Simulation summary

With r²SCAN + spin-orbit coupling, we obtain for conduction-band electrons in Bi$_3$AsSe$_3$ (space group P2$_1$/m) (remark: The undoped crystal's own electrons and holes change the coefficient by 10 μV/K or more up to 10¹⁹ per cm³ at 300 K, up to 10¹⁹ at 600 K and up to 10²⁰ at 900 K, and the second set's often at heavier doping and lower temperature too. Those values hang on the gap, and on giving electrons and holes the same relaxation time. r2SCAN usually makes a gap too narrow. HSE06 gives these bands a gap of 0.04 eV) a thermopower at 600 K for a doping level of 1e+18 cm⁻³ of -43 μV K⁻¹, a thermopower at 600 K for a doping level of 1e+19 cm⁻³ of -93 μV K⁻¹, a thermopower at 600 K for a doping level of 1e+20 cm⁻³ of -137 μV K⁻¹ and a thermopower at 600 K for a doping level of 1e+21 cm⁻³ of -61 μV K⁻¹.

With HSE06 + spin-orbit coupling, we obtain for free holes in CaGeO$_3$ perovskite (space group Pnma) a thermopower at 600 K for a doping level of 1e+18 cm⁻³ of 778 μV K⁻¹, a thermopower at 600 K for a doping level of 1e+19 cm⁻³ of 580 μV K⁻¹, a thermopower at 600 K for a doping level of 1e+20 cm⁻³ of 384 μV K⁻¹ and a thermopower at 600 K for a doping level of 1e+21 cm⁻³ of 200 μV K⁻¹.

With r²SCAN + spin-orbit coupling, we obtain for conduction-band electrons in SiO$_2$ (space group R$\bar{3}$) a thermopower at 600 K for a doping level of 1e+18 cm⁻³ of -521 μV K⁻¹, a thermopower at 600 K for a doping level of 1e+19 cm⁻³ of -325 μV K⁻¹ and a thermopower at 600 K for a doping level of 1e+20 cm⁻³ of -144 μV K⁻¹.

Calculations on conduction-band electrons in BaSmCuS$_3$ (space group Cmcm) with HSE06 yield a thermopower at 600 K for a doping level of 1e+18 cm⁻³ of -514 μV K⁻¹, a thermopower at 600 K for a doping level of 1e+19 cm⁻³ of -318 μV K⁻¹ and a thermopower at 600 K for a doping level of 1e+20 cm⁻³ of -140 μV K⁻¹.